Calculated properties

Q: What does Boltzmann equation in PBEsol give for Zn$_{3}$MgSe$_{4}$ (P$\bar{4}$3m) (temperature: 300)?
A: The mean lattice thermal conductivity at 300 K by the Boltzmann equation in PBEsol is 11.79 W/(m K), the lattice thermal conductivity in its worst direction at 300 K by the Boltzmann equation in PBEsol is 11.79 W/(m K), the ratio of the best direction's lattice thermal conductivity to the worst's at 300 K by the Boltzmann equation in PBEsol is 1.00, the mean width of the phonons, as a share of their frequency, at 300 K by the Boltzmann equation in PBEsol is 1.00 % and the share of the lattice thermal conductivity that is tunnelling between modes at 300 K by the Boltzmann equation in PBEsol is 1.62 %.